Within r2SCAN meta-GGA, La3O4Br (space group Cmcm) (at 300 K) is found to have a cubic forces at classical thermal displacements percent of harmonic of 15, a four phonon percent of heat carrying phonons scattering of 13 and a tunnelling percent of conductivity of 7. Within r²SCAN+rVV10, PbO$_{2}$ (lead dioxide) (space group P2$_{1}$/m, No. 11) is found to have a mean electron mass of 10.00 electron masses. a LaZn$_{3}$Ge(112) slab (space group I4mm, No. 107) was studied in r2SCAN meta-GGA, where its adsorption energy of whole NH3 in r2SCAN equals -0.92 eV. Within HSE06 hybrid DFT, ScGa$_{4}$AlN$_{6}$ (space group P3m1, No. 156) is found to have a theoretical band gap of 3.5 eV.